DFT results

Calculations on HgF2(111) grown on ScAl3C3(0001) with r2SCAN+rVV10 yield a separation work of 3.36 J m⁻² and a minimum interfacial distance of 2.02 Å. With r2SCAN+rVV10, we obtain for Rb3Y2TiTe6 (space group No. 12) a cell volume per atom of 35 Å3/atom. Calculations on Ca4Zn2In (space group R-3m) with r²SCAN yield a distance between the nearest calcium and zinc atoms of 3.14 Å and a distance between the nearest calcium and indium atoms of 3.25 Å. Calculations on a (001)-oriented SrIn2I4 surface (space group No. 12) (16.4 Å thick film) with HSE yield a computed lowest direct bandgap of 3.307 eV. With r²SCAN, we obtain for Zn substituting for In in In2Ga2PAs3 (space group Cmm2) (1 in 8) a computed maximum bandgap in the neighbourhood of the Fermi energy of 0.611 eV and a computed energy gap between occupied and unoccupied states of 0.000 eV. With r²SCAN, we obtain for Sr3Ir2As4 (space group C2/m) an average QTAIM charge of Sr of 1.40 e, an average QTAIM charge of Ir of -0.67 e and an average QTAIM charge of As of -0.72 e. Calculations on BiCuSeO (space group No. 129) with r²SCAN yield a min. optical phonon freq. at Γ (imag. as negative) of 39.87 cm⁻¹. Calculations on a LaSi/InAlAs2(110) Schottky junction with r2SCAN with HSE06 band edges (remark: this method failed a lab check: a barrier's change between two contacts on one III–V crystal; this method failed a lab check: a barrier's change between two nitrides or other such compounds on Si or Ge) yield an electron Schottky barrier of 0.48 eV and a hole Schottky barrier of 0.88 eV. With r²SCAN, we obtain for Zn(NH2)F (space group No. 19) a self-trapping energy for holes of 1.03 eV and a position of the hole polaron level relative to the valence band edge of 3.65 eV. Experiment gives ZnSe (F-43m) an electronic permittivity of 6. With r2SCAN with independent particles and HSE06's gap, we obtain for zinc-blende ZnSe (space group F-43m) (on the r2SCAN structure) a high-frequency relative permittivity of 6.06. Calculations on K3NaNp2O6 (space group No. 15) with r²SCAN yield a convex hull distance ΔE_hull of 0.0 meV/atom, an energy of cohesion of 5.10 eV/atom and a D_calc of 5.92 g/cm³. With r2SCAN+SOC, we obtain for free holes in Ag3SbO4 (space group No. 91) (remark: The undoped crystal's own electrons and holes change the coefficient by 10 μV/K or more up to 10¹⁹ per cm³ at 300 K, up to 10²⁰ at 600 K and up to 10²¹ at 900 K, and the second set's often at heavier doping and lower temperature too. Those values, of which some even have their sign reversed, hang on the gap, and on giving electrons and holes the same relaxation time. r2SCAN usually makes a gap too narrow. HSE06 gives these bands a gap of 1.04 eV) a Seebeck coefficient α for a doping density of 1e+18/cm³ at 300 K of 74 μV K⁻¹, a Seebeck coefficient α for a doping density of 1e+19/cm³ at 300 K of 464 μV K⁻¹, a Seebeck coefficient α for a doping density of 1e+20/cm³ at 300 K of 287 μV K⁻¹ and a Seebeck coefficient α for a doping density of 1e+21/cm³ at 300 K of 121 μV K⁻¹.